Q: What does PET-OMAD-S (machine-learned potential) give for HfO<sub>8</sub>SiSn<sub>2</sub> [Cmmm, No. 65]?
A: The lowest optical phonon at the zone centre (negative if imaginary) is 39.73 cm⁻¹.

Q: What does r2SCAN give for Hg<sub>3</sub>S<sub>4</sub>Zn [I-42m, No. 121]?
A: The lowest optical phonon at the zone centre (negative if imaginary) is 25.43 cm⁻¹.

Task: estimate the MACE-MPA-0 (machine-learned potential) result for Ba2IrPtSe6 [Fm-3m].
Answer: lowest optical phonon at the zone centre (negative if imaginary) -125.9 cm⁻¹

Task: estimate the PET-OMAD-S (machine-learned potential) result for As<sub>4</sub>Ga<sub>5</sub>Sb [Imm2, No. 44].
Answer: lowest optical phonon at the zone centre (negative if imaginary) 55.35 cm⁻¹, mean lattice thermal conductivity at 300 K 17.67 W/(m K) and mean lattice thermal conductivity at 300 K with a single isotope of each element 17.91 W/(m K)

Q: What does PET-OMAD-S (machine-learned potential) give for La5P4Sb [C2/m]?
A: The lowest optical phonon at the zone centre (negative if imaginary) is 59.44 cm⁻¹.

Task: estimate the PET-OMat-S (machine-learned potential) result for CoNiSn<sub>2</sub>Sr [P4/nmm, No. 129].
Answer: lowest optical phonon at the zone centre (negative if imaginary) -28.52 cm⁻¹

Task: estimate the HSE06 result for FeSi-type RuSi [P2<sub>1</sub>3, No. 198].
Answer: lowest optical phonon at the zone centre (negative if imaginary) 177.6 cm⁻¹

Task: estimate the PBEsol result for CaFe2Al3 [P4/mmm] (+3.38% shear strain between [110] and [001]) (remark: doubtful: it relaxed to a cell whose proportions differ from the given one's by over 8%).
Answer: lowest optical phonon at the zone centre (negative if imaginary) 137.6 cm⁻¹

Task: estimate the PET-OMat-S (machine-learned potential) result for L12 Fe<sub>3</sub>Ga [Pm-3m, No. 221] (applied [001]–[110] shear of +4.5%).
Answer: lowest optical phonon at the zone centre (negative if imaginary) 180.1 cm⁻¹

Q: What does r2SCAN give for Al<sub>5</sub>N<sub>3</sub>P<sub>2</sub> [R3m, No. 160]?
A: The lowest optical phonon at the zone centre (negative if imaginary) is 77.30 cm⁻¹.

Task: estimate the r2SCAN result for O<sub>2</sub>SSc<sub>2</sub> [P-3m1, No. 164] (-4.5% strain applied along the [0001] axis).
Answer: lowest optical phonon at the zone centre (negative if imaginary) 207.2 cm⁻¹, mean lattice thermal conductivity at 300 K 17.42 W/(m K), lattice thermal conductivity across the c axis at 300 K 18.21 W/(m K), lattice thermal conductivity along the c axis at 300 K 15.84 W/(m K) and mean lattice thermal conductivity at 300 K with a single isotope of each element 17.54 W/(m K)

Task: estimate the PET-OMat-S+D3(BJ) (machine-learned potential) result for Ga2NP [P3m1].
Answer: lowest optical phonon at the zone centre (negative if imaginary) 59.33 cm⁻¹